First-principles data

- KNaLaNbO5 (P4/nmm), Pm on Na's site: r2SCAN with HSE06 band edges ZPL energy for hole capture by the +1 charge state 4.15 eV, average phonon energy ⟨ħω⟩ for hole trapping at a defect of charge +1 59 meV, E_em (radiative h⁺ capture, initial charge +1) 3.16 eV
- SrTaF7 (P2_1/m), La_Sr: r2SCAN with HSE06 band edges (remark: further charges may be stable; Its formation energy is below zero at every Fermi level, so either the crystal takes up this defect in bulk, or a competing phase that would limit it isn't listed) ZPL energy for hole capture by the 0 charge state 6.02 eV, structural relaxation energy after a defect of charge 0 captures a hole 1.30 eV, average phonon energy ⟨ħω⟩ for hole trapping at a defect of charge 0 66 meV, lower limit on the Huang–Rhys factor for hole capture by a center of charge 0 19.7, classical barrier ΔE_b for non-radiative hole capture in the 0 charge state 4.27 eV, E_em (radiative h⁺ capture, initial charge 0) 4.72 eV
- Ag2CdZn3Ga2S8 (P1), F_S, Wyckoff position 1a (0.85, 0.82, 0.74): r2SCAN with HSE06 band edges ZPL energy for hole capture by the -1 charge state 1.73 eV, structural relaxation energy after a defect of charge -1 captures a hole 0.51 eV, average phonon energy ⟨ħω⟩ for hole trapping at a defect of charge -1 27 meV, lower limit on the Huang–Rhys factor for hole capture by a center of charge -1 18.6, classical barrier ΔE_b for non-radiative hole capture in the -1 charge state 0.74 eV, E_em (radiative h⁺ capture, initial charge -1) 1.23 eV
- BaY2O4 (Pnma), Ba_Y, 4c site (0.07, 0.25, 0.39): DFT-HSE06 (remark: further charges may be stable) ZPL energy for electron capture by the 0 charge state 4.07 eV, lattice reorganization energy λ (e⁻ capture, initial q = 0) 0.89 eV, mean energy of the phonons coupled to electron capture by a center of charge 0 49 meV, lower bound on the Huang–Rhys factor S for electron capture in charge state 0 18.4, configuration-coordinate crossing-point barrier for electron capture by the 0 charge state 2.82 eV, emission peak energy for radiative electron capture in charge state 0 3.17 eV